First-principles data

Compound & Symmetry & Method & Result \\
\hline
KSb$_2$(PO$_4$)(SO$_4$)$_2$ & P-1, triclinic & r²SCAN & mean Bader charge on potassium atoms 0.91 e; mean Bader charge on antimony atoms 2.16 e; mean Bader charge on phosphorus atoms 3.91 e; mean Bader charge on sulfur atoms 4.05 e; mean Bader charge on oxygen atoms -1.44 e \\
Mg2Au2Zn & Immm & r²SCAN & mean Bader charge on magnesium atoms 1.59 e; mean Bader charge on gold atoms -1.67 e; mean Bader charge on zinc atoms 0.17 e \\